Calculated properties

crystal  space group  functional  remark  result
BeAl2SeS3  Pnma  HSE06+D3  -  total spin moment 0.00 μB/formula unit
Ag3Mn3VS8  R-3m  hybrid DFT (HSE06)  -  M_tot per f.u. 13.00 μB
Fe2RhSi  P4/nmm  DFT (r2SCAN)  -  magnetic moment 5.10 μB per formula unit
Fe6BP  C2  DFT (r2SCAN)  -  total spin moment 14.47 μB per formula unit
Sb4S3  R-3m  r2SCAN+rVV10  -  magnetic moment 0.00 μB per formula unit
Ni2TeBr2  R3m  DFT (r2SCAN)  -  total magnetic moment per formula unit 0.00 μB
chalcopyrite cadmium tin phosphide  I-42d  r2SCANh  -  magnetic moment 0.00 μB per formula unit
Sc2S5  Imm2  r2SCAN+rVV10  -  net magnetic moment 0.00 μB per formula unit
manganese sulfide (MnS)  Cmc21  B3PW91  -  total spin moment 0.00 μB/formula unit
yttrium chromate(V) (YCrO4)  I41/amd  DFT (PBEsol)  -  magnetic moment 1.00 μB/formula unit
CoAu  R-3m  AM05  another spin order may be lower  magnetic moment 1.75 μB/formula unit
BaPd2Zn3  Cmcm  DFT (r2SCAN)  -  net moment per formula unit 0.00 μB
Ni2Hg3Ge  Fd-3m  DFT (PBE)  -  magnetic moment 0.00 μB/formula unit
Pr3Si2S8Cl  C2/c  DFT (r2SCAN)  4f moments left out  total spin moment 0.00 μB per formula unit
VPt3Te8  P2/m  PBE+D3(BJ)  another spin order may be lower  magnetic moment 2.10 μB/formula unit
YSbI6  R3  r2SCAN+rVV10  -  net magnetic moment 0.00 μB/formula unit
LiGeSi2As3  C2/m  r2SCAN+rVV10  -  net moment 0.00 μB/formula unit
Mn6ZnGaSn4  P6/mmm  DFT (r2SCAN)  another spin order may be lower  magnetic moment 19.75 μB/formula unit
MnAu  C2/m  DFT (PBE)  -  total magnetic moment 0.00 μB/formula unit
RbLiSe2O7  P-1  DFT (r2SCAN)  -  magnetic moment 0.00 μB per formula unit
V3Al2B  P4132  DFT (PBE)  -  magnetic moment per formula unit 0.00 μB
EuRu2As2  I4/mmm  DFT (r2SCAN)  -  net magnetic moment 6.91 μB per formula unit
ScNiAl  Amm2  DFT (PBE)  -  total magnetic moment 0.00 μB/formula unit
MgFe7Co24  Pm-3m  DFT (r2SCAN)  -  magnetic moment 61.64 μB/formula unit
HfTiV2O8  Pm  DFT (PBE)  another spin order may be lower  total spin moment per formula unit 2.00 μB
SrCaCu  Pnma  DFT (PBE)  -  magnetic moment 0.00 μB/formula unit
W2MnPtNi2  P4mm  DFT (r2SCAN)  not the ground state  magnetic moment per formula unit 3.97 μB
Mn2FeO3  Immm  r2SCAN+U  -  net magnetic moment 0.00 μB/formula unit
Ba8PtGa2  C2/m  DFT (r2SCAN)  -  magnetic moment per formula unit 0.00 μB
Ag2Ge13O24  P2/m  DFT (r2SCAN)  -  total magnetic moment 0.00 μB per formula unit
YAgSe2  P-421m  DFT (r2SCAN)  -  total spin moment 0.00 μB per formula unit
NpP2S7  Fddd  r2SCAN+rVV10  -  magnetic moment per formula unit 3.0 μB